Calculated properties

| Compound | Space group | System | Functional | Result |
|---|---|---|---|---|
| scandium titanium nitride ScTi4N4 | I4/m | - | DFT (r2SCAN) | line resistivity at 8 nm linewidth and 300 K (square cross-section, r2SCAN with any spin-orbit coupling correction) 26.8 μΩ·cm; r2SCAN Drude scattering time τ of electrons at 300 K, including any SOC correction 14.4 fs; phonon-limited electrical resistivity at 77 K from the Ziman formula 1.15 μΩ·cm; Drude plasma frequency from r2SCAN, SOC-corrected where applicable 3.75 eV; r2SCAN phonon-limited temperature coefficient of resistivity α at 300 K with any correction for spin-orbit coupling 0.484 % per K; resistivity along the most resistive direction divided by that along the least resistive (r²SCAN, any spin-orbit correction included) 1.91 |
| CaY3Ag4 intermetallic | P4/mmm | - | DFT (r2SCAN) | line resistivity at 8 nm linewidth and 300 K (square cross-section, r2SCAN with any spin-orbit coupling correction) 26.4 μΩ·cm; r2SCAN Drude scattering time τ of electrons at 300 K, including any SOC correction 11.3 fs; electrical resistivity due to phonon scattering at 77 K in the Ziman approximation, using r2SCAN with any correction for spin-orbit interaction 3.75 μΩ·cm; Drude plasma frequency from r2SCAN, SOC-corrected where applicable 4.91 eV; relative temperature coefficient of the electron-phonon resistivity, d(ln ρ)/dT, at 300 K 0.344 % per K; resistivity along the most resistive direction divided by that along the least resistive (r²SCAN, any spin-orbit correction included) 1.04 |
| La2Y2Rh3 intermetallic | I213 | - | DFT (r2SCAN) | line resistivity at 8 nm linewidth and 300 K (square cross-section, r2SCAN with any spin-orbit coupling correction) 159.8 μΩ·cm; r2SCAN Drude scattering time τ of electrons at 300 K, including any SOC correction 6.3 fs; electrical resistivity due to phonon scattering at 77 K in the Ziman approximation, using r2SCAN with any correction for spin-orbit interaction 29.66 μΩ·cm; Drude plasma frequency from r2SCAN, SOC-corrected where applicable 2.42 eV; r2SCAN phonon-limited temperature coefficient of resistivity α at 300 K with any correction for spin-orbit coupling 0.340 % per K; resistivity anisotropy ρ_max/ρ_min 1.00 |
| CNb2Si | P63/mmc | spin-orbit: if heavy | DFT (r2SCAN) | line resistivity at 8 nm linewidth and 300 K (square cross-section, r2SCAN with any spin-orbit coupling correction) 26.9 μΩ·cm |